Compound; Symmetry; Theory; Average ħω_LO [meV]
hexagonal SrZnOSe; P63mc; r2SCAN meta-GGA; 37
Ga5P3Se2S; Pmm2; r2SCAN meta-GGA; 34
trigonal WMo2Se6; P3m1; r2SCAN+rVV10 and r2SCAN; 36
tetragonal NaAgO; I4/mmm; r2SCAN meta-GGA; 46
monoclinic Hg2WO4; C2/c; r2SCAN meta-GGA; 40
tetragonal Zr2TiPd4Sb4; I-42m; r2SCAN meta-GGA; 27
MgZnO2; R-3m; r2SCAN meta-GGA; 74
rhombohedral InAsO3; R3m; r2SCAN meta-GGA; 63
CaIn2P2; R-3m; r2SCAN+rVV10 and r2SCAN; 40
rhombohedral CaUO4; -; r2SCAN meta-GGA; 71
beta-CuI; P63mc; r2SCAN+rVV10 and r2SCAN; 19
IrSi3P2; P1; r2SCAN meta-GGA; 36
cubic Ba2ZrSnO6; Fm-3m; r2SCAN meta-GGA; 64
monoclinic BiS2; P21; r2SCAN+rVV10 and r2SCAN; 25
BiAlS3; P21/c; r2SCAN+rVV10 and r2SCAN; 28
monoclinic YBi3S6; P21/m; r2SCAN+rVV10 and r2SCAN; 28